{"compound": "tetragonal Co2B (dicobalt boride)", "space_group": "I4/mcm", "method": "PBE", "remark": "doubtful", "net moment [μB/formula unit]": 2.02}